formula & functional & remark & refractive index at 633 nm \\
\hline
glassy Si-H-O (19 at.% H and 10 at.% O, balance Si, mass density 2.207 g cm⁻³) & r2SCAN with HSE06's shift & a learned potential made the glass; this method failed a lab check: refractive index & 3.550 \\